InGeSe3 [P-31m, No. 162] was studied in r2SCAN+rVV10, where its energy above hull equals 0.0 meV/atom, its cohesive energy equals 3.48 eV/atom and its density equals 5.50 g/cm³. BaCdAs2O7 [P-1] was studied in r²SCAN, where its energy above hull equals 0.0 meV/atom, its cohesive energy equals 4.48 eV/atom and its density equals 5.27 g/cm³.